{"compound": "In2MnZnF6", "space_group": "Fm-3m", "system": "-3% uniaxial strain along [110]", "method": "r2SCAN", "cell volume per atom [A^3/atom]": 14.4}
{"compound": "Ca₃BrCl₅", "space_group": "No. 65", "method": "r2SCAN+rVV10 shifted to the HSE06 gap", "refractive index in the long-wavelength limit": 1.67, "electronic dielectric constant": 2.79, "real refractive index (589 nm)": 1.69, "static electronic birefringence": 0.031, "birefringence value (Δn) at λ = 589 nm": 0.033, "V-number": 45}
{"compound": "lanthanum silver telluride (LaAgTe₂)", "space_group": "No. 14", "method": "r2SCAN+rVV10", "mean Bader charge on silver atoms [e]": 0.15, "mean Bader charge on lanthanum atoms [e]": 1.74, "mean Bader charge on tellurium atoms [e]": -0.94}
{"compound": "ordered Zr₀.₅Ti₁.₅Fe", "space_group": "No. 123", "method": "r2SCAN", "Curie point temperature [K]": 633, "magnetic ordering temperature in the mean-field approximation [K]": 798, "Weiss constant θ [K]": 798}
{"compound": "C₈H₉NO₉Zn", "space_group": "No. 2", "method": "r2SCAN+rVV10", "hole effective mass m_h* at 12° from [010] [mₑ]": 5.8, "hole eff. mass (27° from [101̄]) [mₑ]": 20, "hole eff. mass (14° from [101]) [mₑ]": 38}
{"compound": "(1 0 0)-oriented epsilon-HFeO₂ surface", "system": "8.3 Å thick", "method": "r2SCAN+rVV10", "computed energy band gap [eV]": 0.60}
{"compound": "Hf-Rh-Zn-Al compound HfRh₄Zn₂Al", "space_group": "No. 123", "method": "r2SCAN", "basal-plane resistivity due to electron-phonon scattering at 300 K [μΩ cm]": 8.091, "ρ_c (phonon-limited, 300 K) [μΩ cm]": 6.855, "λ_ep": 0.104, "mean free path of electrons at 300 K [nm]": 31.16}
{"compound": "Mn-Ir compound MnIr₃", "space_group": "No. 221", "system": "(1 1 1) slab, 6.5 Å thick", "method": "vdW-DF-cx", "average DOS within approximately ±0.2 eV of the Fermi level [states/eV per atom]": 1.365, "spin polarisation in the vicinity of the Fermi level [%]": 13.60, "largest atomic spin magnetic moment [μB]": 3.564}
{"compound": "calcium iron silicide (CaFeSi₂)", "space_group": "No. 11", "method": "r2SCAN", "calcium 3d density of states at the Fermi energy per eV per calcium atom": 0.25, "iron 3d density of states at the Fermi energy per eV per iron atom": 0.80, "silicon 3p density of states at the Fermi energy per eV per silicon atom": 0.20}
{"compound": "Ca₂Ba₃Si₂N₆", "space_group": "No. 15", "system": "Li replacing Ca (Li_Ca)", "method": "HSE06", "remark": "further charges may be stable", "(0/-) charge transition level above the VBM [eV]": 0.32, "(0/-) charge transition level below the CBM [eV]": 2.32}
{"compound": "cesium iron scandium fluoride (CsFeScF₆)", "space_group": "No. 5", "method": "HSE06", "computed minimum direct energy gap [eV]": 4.17}
{"compound": "Bi₄Ge₃O₁₂ (BGO)", "space_group": "No. 220", "system": "F replacing O (F_O), Δμ at the growth limit of lowest defect ΔH_f", "method": "r2SCAN with HSE06 band edges", "remark": "further charges may be stable", "E_form at the VBM (q = +1) [eV]": -1.89, "E_form at the VBM (q = 0) [eV]": 2.02, "E_form at the VBM (q = -1) [eV]": 4.36}
{"compound": "Nb-Mn-Ru compound Nb₆MnRu₅", "space_group": "No. 71", "method": "r2SCAN", "maximum integrated spin magnetization within an atomic sphere [μB]": 2.41}
{"compound": "Cu₂ZnGeS₄(001) (I4̄2m) on a SrTiO₃(100) (Pm3̄m) substrate", "method": "r2SCAN+rVV10", "ideal work of separation (W_sep) [J m-2]": 0.962, "shortest nearest-neighbor distance across the interface [Å]": 1.92, "interfacial dipole energy [eV]": -0.194}
{"compound": "Y-Cu-Zn compound Y₃Cu₂Zn₉", "space_group": "No. 71", "method": "r2SCAN", "free-carrier plasma frequency [eV]": 3.92, "rms Fermi velocity ⟨v_F²⟩^(1/2) [×10⁵ m/s]": 4.53, "resistivity–mean free path product (ρλ) [×10⁻¹⁶ Ω m²]": 16.3, "lowest plasma frequency ω_p [eV]": 3.54, "maximum plasma energy ħω_p [eV]": 4.51, "resistivity scaling figure of merit ρλ for the best axis [×10⁻¹⁶ Ω m²]": 13.5}
{"compound": "yttrium nickel silicide (YNi₅Si₂)", "space_group": "No. 71", "method": "r2SCAN", "elastic stiffness C11 [GPa]": 233, "elastic stiffness C12 [GPa]": 111, "elastic stiffness C13 [GPa]": 127, "elastic stiffness C22 [GPa]": 333, "elastic stiffness C23 [GPa]": 87.6, "elastic stiffness C33 [GPa]": 271}